* rubidium magnesium chloride RbMg2Cl5 (#63): r2SCAN+rVV10 Rb 4p electron count per atom (filled states) 6.0, occupied Rb 4p band centre relative to the VBM -8.29 eV, Cl 3p electron count per atom (filled states) 5.8, occupied Cl 3p band centre relative to the VBM -1.55 eV
* lithium silver lead fluoride LiAgPb2F6 (#148): r²SCAN Ag 4d electron count per atom (filled states) 9.9, occupied Ag 4d band centre relative to the VBM -0.86 eV, Pb 6s electron count per atom (filled states) 1.8, occupied Pb 6s band centre relative to the VBM -5.33 eV, Pb 6p electron count per atom (filled states) 0.8, occupied Pb 6p band centre relative to the VBM -3.72 eV
* Ti3W3B4 (Amm2): r²SCAN Ti 3d electron count per atom (filled states) 2.9, band center ε_3d − EF of occupied Ti states -1.99 eV, W 5d electron count per atom (filled states) 4.9, band center ε_5d − EF of occupied W states -3.09 eV, B 2p electron count per atom (filled states) 2.6, band center ε_2p − EF of occupied B states -4.03 eV
* KCrVCl6 (P-31c): r2SCAN+U+rVV10 K 3p electron count per atom (filled states) 6.0, occupied K 3p band centre relative to the VBM -13.26 eV, Cr 3d electron count per atom (filled states) 4.4, occupied Cr 3d band centre relative to the VBM -3.71 eV, V 3d electron count per atom (filled states) 3.6, occupied V 3d band centre relative to the VBM -0.89 eV
* K8Sb2Se (#71): r2SCAN+rVV10 Se 4p electron count per atom (filled states) 5.4, occupied Se 4p band centre relative to the VBM -2.00 eV
* Hf2NbAl (P4/mmm): r²SCAN Hf 5d electron count per atom (filled states) 3.0, band center ε_5d − EF of occupied Hf states -1.80 eV, Nb 4d electron count per atom (filled states) 4.4, band center ε_4d − EF of occupied Nb states -1.54 eV, Al 3p electron count per atom (filled states) 2.4, band center ε_3p − EF of occupied Al states -2.53 eV
* La-Ni-In compound La3Ni4In7 (#12): r²SCAN La 5d electron count per atom (filled states) 2.3, band center ε_5d − EF of occupied La states -2.27 eV, La 4f electron count per atom (filled states) 0.2, band center ε_4f − EF of occupied La states -1.37 eV, Ni 3d electron count per atom (filled states) 8.9, band center ε_3d − EF of occupied Ni states -1.56 eV
* Ba-In-Ga compound Ba3In2Ga2 (#12): r²SCAN Ba 5p electron count per atom (filled states) 6.0, band center ε_5p − EF of occupied Ba states -14.06 eV, In 5s electron count per atom (filled states) 1.5, band center ε_5s − EF of occupied In states -5.04 eV, In 5p electron count per atom (filled states) 2.7, band center ε_5p − EF of occupied In states -1.26 eV
* titanium gallium arsenide Ti6GaAs2 (#189): r²SCAN As 4s electron count per atom (filled states) 1.5, band center ε_4s − EF of occupied As states -11.97 eV, As 4p electron count per atom (filled states) 3.9, band center ε_4p − EF of occupied As states -4.10 eV
* CaP3O9 (#20): r²SCAN P 3p electron count per atom (filled states) 1.1, occupied P 3p band centre relative to the VBM -5.55 eV, O 2p electron count per atom (filled states) 5.0, occupied O 2p band centre relative to the VBM -2.70 eV
* lithium barium lutetium sulfide LiBaLuS3 (#63): r²SCAN Ba 5p electron count per atom (filled states) 6.0, occupied Ba 5p band centre relative to the VBM -12.10 eV, Lu 5d electron count per atom (filled states) 1.9, Lu 4f electron count per atom (filled states) 14, occupied Lu 4f band centre relative to the VBM -3.71 eV, S 3p electron count per atom (filled states) 5.1
* Fe2Ac2Ge2N (#12): r²SCAN Ac 6d electron count per atom (filled states) 2.0, band center ε_6d − EF of occupied Ac states -2.96 eV, Ac 5f electron count per atom (filled states) 0.4, band center ε_5f − EF of occupied Ac states -3.05 eV, Fe 3d electron count per atom (filled states) 6.5, band center ε_3d − EF of occupied Fe states -3.01 eV
* Ti-W-Au compound Ti2WAu (#123): r²SCAN Ti 3d electron count per atom (filled states) 2.9, band center ε_3d − EF of occupied Ti states -1.82 eV, W 5d electron count per atom (filled states) 5.2, band center ε_5d − EF of occupied W states -1.91 eV, Au 5d electron count per atom (filled states) 9.5, band center ε_5d − EF of occupied Au states -5.46 eV
* strontium indium gallium telluride Sr2InGaTe5 (#36): r2SCAN+rVV10 In 5s electron count per atom (filled states) 1.1, occupied In 5s band centre relative to the VBM -5.66 eV, In 5p electron count per atom (filled states) 1.7, Ga 4s electron count per atom (filled states) 1.2, occupied Ga 4s band centre relative to the VBM -6.76 eV, Ga 4p electron count per atom (filled states) 1.9
* CoIr6Pt (C2/m): r²SCAN Co 3d electron count per atom (filled states) 7.6, band center ε_3d − EF of occupied Co states -2.74 eV, Ir 5d electron count per atom (filled states) 7.9, band center ε_5d − EF of occupied Ir states -3.77 eV, Pt 5d electron count per atom (filled states) 8.8, band center ε_5d − EF of occupied Pt states -4.48 eV
* GaLa4SbN (#63): r2SCAN+rVV10 Ga 4p electron count per atom (filled states) 2.3, band center ε_4p − EF of occupied Ga states -1.09 eV, Sb 5s electron count per atom (filled states) 1.5, band center ε_5s − EF of occupied Sb states -9.36 eV, Sb 5p electron count per atom (filled states) 3.7, band center ε_5p − EF of occupied Sb states -2.63 eV